{"formula": "ScTiNi2H6", "sg": "Amm2", "xc": "DFT-r2SCAN", "enthalpy of formation [eV/atom]": -0.43}
{"formula": "Ge₃(PO₄)F₃", "sg": "P1", "xc": "DFT-r2SCAN", "longitudinal e_max [C/m²]": 0.67, "piezoelectric voltage constant g33 maximized over crystal orientation [mV m/N]": 401, "maximum piezoelectric coupling k² for the thickness mode [%]": 14.9, "largest thickness-shear coupling k² [%]": 22.5, "maximum e31,f of a clamped film [C/m²]": 0.60, "energy harvesting figure of merit in the optimum orientation [GPa]": 3.6}
{"formula": "Y₃Ag₃SnSe₈", "sg": "R-3m", "xc": "r2SCAN+rVV10", "imaginary dielectric function ε2 (interband only) at 0.5 eV": 0.45, "imaginary dielectric function ε2 (interband only) at 0.75 eV": 0.73, "imaginary dielectric function ε2 (interband only) at 1 eV": 1.1, "imaginary dielectric function ε2 (interband only) at 1.25 eV": 0.93, "imaginary dielectric function ε2 (interband only) at 1.5 eV": 0.94, "imaginary dielectric function ε2 (interband only) at 2 eV": 0.73}
{"formula": "TaBe₃", "sg": "R-3m", "xc": "DFT-r2SCAN", "vibrational Helmholtz free energy at 50 K [meV atom⁻¹]": 79, "vibrational Helmholtz free energy at 100 K [meV atom⁻¹]": 78, "vibrational Helmholtz free energy at 200 K [meV atom⁻¹]": 72, "vibrational Helmholtz free energy at 298 K [meV atom⁻¹]": 59, "vibrational Helmholtz free energy at 600 K [meV atom⁻¹]": -12, "vibrational Helmholtz free energy at 1000 K [meV atom⁻¹]": -160}
{"formula": "Ba₄GeP", "sg": "P4/mmm", "xc": "HISS", "bulk elastic modulus [GPa]": 28}
{"formula": "K₃SrTe", "sg": "P4/nmm", "xc": "DFT-r2SCAN", "enthalpy of formation [eV/atom]": -0.76}
{"formula": "LiVO(PO4)", "sg": "Pnma", "xc": "r2SCAN+U", "principal component of the electric field gradient at the lithium site [×10²¹ V/m²]": -0.113, "Li quadrupolar asymmetry parameter ηQ": 0.20, "Li quadrupolar coupling magnitude [MHz]": 0.109, "Li NQR frequency ν_NQR (highest line) [MHz]": 0.055, "principal component of the electric field gradient at the vanadium site [×10²¹ V/m²]": 7.19, "V quadrupolar asymmetry parameter ηQ": 0.16}
{"formula": "Ba3Lu4O9", "sg": "R3", "case": "-0.75% uniaxial strain along [1-100]", "xc": "DFT-PBEsol", "min. optical phonon freq. at Γ (imag. as negative) [cm⁻¹]": 31.39, "average ε∞": 4.407, "n∞ (orientational average)": 2.099}
{"formula": "Ag₂SnF₆", "sg": "P2₁/c", "xc": "DFT-r2SCAN", "F 2p PDOS per atom integrated over occupied states": 5.6, "occupied F 2p band center relative to the valence band maximum [eV]": -4.07}
{"formula": "NiS₆F₂", "sg": "C2/m", "xc": "r2SCAN+rVV10", "elastic stiffness constant C44 [GPa]": 7.5, "elastic stiffness constant C55 [GPa]": 30.1, "elastic stiffness constant C66 [GPa]": 13.9, "elastic stiffness constant C15 [GPa]": 34.0, "elastic stiffness constant C25 [GPa]": -1.1, "elastic stiffness constant C35 [GPa]": 14.3}
{"formula": "MgRh2SnO6", "sg": "R3", "case": "(0001) surface, ending in Sn over 3 O, from the bulk band edges", "xc": "DFT-r2SCAN", "surface ionization potential [eV]": 5.11}
{"formula": "CdCN₂", "sg": "R-3m", "case": "neutral point defect V_N, μ_N at the N-rich limit", "xc": "DFT-r2SCAN", "formation energy before geometry optimization [eV]": 3.31, "ΔM_net [μB]": 1}
{"formula": "LaAu2Ga2Sn", "sg": "P-3m1", "xc": "DFT-r2SCAN", "volume-normalised absorption cross-section of a small spherical particle in water over 400–700 nm [μm²/μm³]": 15, "volume-normalised absorption cross-section of a small spherical particle in water over 700–1350 nm [μm²/μm³]": 3.5}
{"formula": "a-Ni₅₅Co₃₄Ta₁₁", "xc": "DFT-r2SCAN", "remark": "a learned potential made the glass; some cells are partly ordered", "specific heat capacity in the harmonic approximation at 100 K [J/g·K]": 0.196, "specific heat capacity in the harmonic approximation at 150 K [J/g·K]": 0.260, "specific heat capacity in the harmonic approximation at 200 K [J/g·K]": 0.291, "specific heat capacity in the harmonic approximation at 250 K [J/g·K]": 0.308, "specific heat capacity in the harmonic approximation at 300 K [J/g·K]": 0.319, "specific heat capacity in the harmonic approximation at 400 K [J/g·K]": 0.329}
{"formula": "CsAs₂Se₃", "sg": "Pnma", "case": "point defect Sb_Se, 4c site (0.09, 0.25, 0.59)", "xc": "DFT-HSE06", "remark": "further charges may be stable", "ε(2+/+) − Ev [eV]": 0.45, "Ec − ε(2+/+) [eV]": 1.63, "ε(+/-) − Ev [eV]": 0.97, "Ec − ε(+/-) [eV]": 1.11}
{"formula": "non-crystalline 72.3GeO₂·20.5Bi₂O₃·7.2SiO₂", "xc": "r2SCAN+rVV10", "remark": "a learned potential made the glass", "specific heat capacity in the harmonic approximation at 100 K [J/g·K]": 0.168, "specific heat capacity in the harmonic approximation at 150 K [J/g·K]": 0.235, "specific heat capacity in the harmonic approximation at 200 K [J/g·K]": 0.286, "specific heat capacity in the harmonic approximation at 250 K [J/g·K]": 0.325, "specific heat capacity in the harmonic approximation at 300 K [J/g·K]": 0.356, "specific heat capacity in the harmonic approximation at 400 K [J/g·K]": 0.397}
{"formula": "BaCuSn", "sg": "P-6m2", "case": "neutral point defect V_Ba, 24-atom supercell", "xc": "BEEF-vdW", "DOS within ~0.4 eV of EF [states/eV per atom]": 0.777}
{"formula": "CaScInCl₆", "sg": "P-31c", "xc": "r2SCAN+rVV10", "conduction-band effective mass [m0]": 3.10}
{"formula": "Sr₅Ti₂N₆", "sg": "C2/c", "case": "point defect C_N, 8f site at (0.21, 0.1, 0.43)", "xc": "r2SCAN with HSE06 band edges", "zero-phonon transition energy for electron capture by the q = 0 defect [eV]": 1.33, "dFC (electron capture, initial charge state 0) [eV]": 0.54, "average phonon energy for electron capture in charge state 0 [meV]": 59, "Huang–Rhys factor (lower bound) for electron capture in the 0 charge state": 9.0, "configuration-coordinate crossing-point barrier for electron capture by the 0 charge state [eV]": 0.29, "photoluminescence peak energy for radiative recombination of a conduction-band electron with the defect in charge state 0 [eV]": 0.79}
{"formula": "La₅PdGe₂", "sg": "Pbam", "xc": "DFT-r2SCAN", "CIE 1976 lightness": 76, "a* (CIELAB colour)": 2, "colour coordinate b*": 2, "metric chroma C*ab": 3}
{"formula": "HfSb", "sg": "P213", "case": "121Sb Mössbauer spectrum", "xc": "DFT-r2SCAN", "Sb isomer shift δ (vs. InSb) [mm/s]": 1.15, "nuclear quadrupole coupling constant of antimony [mm/s]": 2.21, "principal component of the electric field gradient at the antimony site [×10²¹ V/m²]": -5.04, "Sb quadrupolar asymmetry parameter ηQ": 0.00}
{"formula": "Tl₂Se₃", "sg": "C2/c", "case": "p-type conduction", "xc": "r2SCAN+SOC", "remark": "The undoped crystal's own electrons and holes change the coefficient by 10 μV/K or more up to 10¹⁸ per cm³ at 600 K and up to 10¹⁹ at 900 K, and the second set's often at heavier doping and lower temperature too. Those values, of which some even have their sign reversed, hang on the gap, and on giving electrons and holes the same relaxation time. r2SCAN usually makes a gap too narrow. HSE06 gives these bands a gap of 0.97 eV", "S (300 K, doping 1e+18 cm⁻³) [μV/K]": 567, "S (300 K, doping 1e+19 cm⁻³) [μV/K]": 369, "S (300 K, doping 1e+20 cm⁻³) [μV/K]": 180, "S (300 K, doping 1e+21 cm⁻³) [μV/K]": 88}
{"formula": "Ag₂TeF₆", "sg": "P4₂/mnm", "xc": "r2SCAN+SOC", "r2SCAN band gap with spin-orbit coupling [eV]": 2.82}
{"formula": "Na₂PdO₃", "sg": "C2/m", "case": "(001) face, half a layer of Na termination above 3 O", "xc": "DFT-r2SCAN", "remark": "The ionisation energy lies outside the usual range, so it may be wrong", "E_CBM − ESS (lowest unoccupied surface state) [eV]": 0.44, "direction-averaged surface stress (tensile positive) [N/m]": -0.4}